formula  symmetry  case  method  electron band mass [m_0]
SiSn  I-4  +1.6% biaxial strain in the (001) plane, other dimensions held  DFT (r2SCAN)  0.13
rhombohedral Al4BAs3P2  R3m, rhombohedral  -  hybrid DFT (HSE06)  0.16
Ca2Ti3O8  P63mc  -  DFT (r2SCAN)  2.60
Cu2MnSnTe2Se2  C2  -  r2SCAN+rVV10  0.13
Ga2Ge2O7  C2/c  -  DFT (LDA)  0.30
tetragonal GdAgOTe  P4/nmm, tetragonal  -  PBEsol+U+SOC  0.18
monoclinic RaPu(PO4)2  C2/c, monoclinic  -  DFT (r2SCAN)  32.00
trigonal K2SiH6  -  -  MS1  0.46